Simulation summary

With r2SCAN+rVV10, we obtain for LaGdPI2 [P3m1] an E above hull of 7 meV per atom, an E<sub>coh</sub> of 4.77 eV/atom, a density of states at the Fermi energy of 0.30 per eV per atom, a bare linear specific-heat coefficient γ<sub>b</sub> of 3.55 mJ/(mol K²), a density of 5.81 g/cc and a formation enthalpy with spin-orbit coupling of -1.764 eV/atom.
With r2SCAN meta-GGA, we obtain for WNi6Ir [Fmmm] an E above hull of 106 meV per atom, an E<sub>coh</sub> of 5.38 eV/atom, a density of states at the Fermi energy of 0.88 per eV per atom, a bare linear specific-heat coefficient γ<sub>b</sub> of 16.56 mJ/(mol K²), a density of 13.05 g/cc and a formation enthalpy with spin-orbit coupling of -0.001 eV/atom.
With r2SCAN meta-GGA, we obtain for VCu<sub>2</sub>Zn<sub>3</sub> [P4/mmm] an E above hull of 0.0 meV per atom, an E<sub>coh</sub> of 2.93 eV/atom, a density of states at the Fermi energy of 0.23 per eV per atom, a bare linear specific-heat coefficient γ<sub>b</sub> of 3.30 mJ/(mol K²) and a density of 8.01 g/cc.
Calculations on LiMnIn<sub>4</sub>S<sub>8</sub> [Cm] with r2SCAN meta-GGA yield an E above hull of 31 meV per atom, an E<sub>coh</sub> of 3.60 eV/atom, a density of states at the Fermi energy of 0.015 per eV per atom, a bare linear specific-heat coefficient γ<sub>b</sub> of 0.6 mJ/(mol K²) and a density of 4.22 g/cc.
Calculations on Zr<sub>3</sub>GeTe<sub>3</sub> [I4<sub>1</sub>32] with r2SCAN+rVV10 yield an E above hull of 0.0 meV per atom, an E<sub>coh</sub> of 5.27 eV/atom, a density of states at the Fermi energy of 0.39 per eV per atom, a bare linear specific-heat coefficient γ<sub>b</sub> of 6.44 mJ/(mol K²), a density of 6.74 g/cc and a formation enthalpy with spin-orbit coupling of -1.048 eV/atom.
With r2SCAN meta-GGA, we obtain for NbGa<sub>2</sub> [I4<sub>1</sub>/amd] an E above hull of 39 meV per atom, an E<sub>coh</sub> of 4.38 eV/atom, a density of states at the Fermi energy of 0.34 per eV per atom, a bare linear specific-heat coefficient γ<sub>b</sub> of 2.37 mJ/(mol K²) and a density of 7.99 g/cc.
Calculations on Sc<sub>3</sub>NbO [Pm-3m] with r2SCAN meta-GGA yield an E above hull of 127 meV per atom, an E<sub>coh</sub> of 5.43 eV/atom, a density of states at the Fermi energy of 0.88 per eV per atom, a bare linear specific-heat coefficient γ<sub>b</sub> of 10.35 mJ/(mol K²) and a density of 4.66 g/cc.
With r2SCAN meta-GGA, we obtain for Pb<sub>2</sub>YUO<sub>8</sub> [Cmmm] an E above hull of 94 meV per atom, an E<sub>coh</sub> of 5.50 eV/atom, a density of states at the Fermi energy of 0.18 per eV per atom, a bare linear specific-heat coefficient γ<sub>b</sub> of 5.0 mJ/(mol K²), a density of 8.00 g/cc and a formation enthalpy with spin-orbit coupling of -2.314 eV/atom.